Simulation summary

| Formula | Symmetry | Method | Result |
|---|---|---|---|
| Ag2O | Cmcm, orthorhombic | r²SCAN+D4 | conventional cell volume 185.7 Å³; number of atoms in the cell 12 |
| Pb5S3Se2 | R-3m, rhombohedral | GGA-PBEsol | conventional cell volume (hexagonal axes) 802.3 Å³; number of atoms in the cell 30 |
| Si2CGe | Pmn2_1, orthorhombic | r²SCAN | conventional cell volume (Z = 2) 119.1 Å³; volume per atom 14.88 Å³ |
| LiCl | P6_3/mmc, hexagonal | r²SCAN0 | conventional cell volume (4 atoms) 65.92 Å³ |
| LaPtSb | P6_3/mmc, hexagonal | r²SCAN+SOC | conventional cell volume 153.0 Å³; number of atoms in the cell 6; volume per atom 25.50 Å³ |
| La2MgSnO6 | P21/c | r²SCAN | conventional cell volume (Z = 2) 260.2 Å³ |
| Ga2Al2SiO8 | Cm, monoclinic | MACE-MPA-0+D3(BJ) (machine-learned potential) | conventional cell volume 263.7 Å³; number of formula units Z 2 |
| TiCuSiP | P4/nmm | r²SCAN | conventional cell volume (8 atoms) 109.0 Å³; volume per atom 13.62 Å³ |
| HfPtGe | P-62m, hexagonal | PET-OMat-S (machine-learned potential) | conventional cell volume (9 atoms) 155.0 Å³ |
| Ga2PAs | P-4m2, tetragonal | optB88-vdW | conventional cell volume 181.5 Å³; number of atoms in the cell 8; volume per atom 22.69 Å³ |
| TiAu2 | I4/mmm, tetragonal | r²SCAN0 | conventional cell volume (Z = 2) 102.2 Å³ |
| C13H10ClNO2 | P1, triclinic | r²SCAN+rVV10 | conventional cell volume (54 atoms) 517.3 Å³ |
| Ca2ThS4 | Cmmm, orthorhombic | GGA-PBEsol | conventional cell volume 371.9 Å³; number of atoms in the cell 14; volume per atom 26.56 Å³ |
| RuRh2NiAl4 | P4mm, tetragonal | GGA-PBEsol | conventional cell volume 102.5 Å³; number of atoms in the cell 8 |
| AgAuIn2S4 | I-4, tetragonal | GAM | conventional cell volume (Z = 2) 418.0 Å³ |
| CoF3 | P4/mbm, tetragonal | r²SCAN+U | conventional cell volume 110.5 Å³; number of formula units Z 2; volume per atom 13.81 Å³ |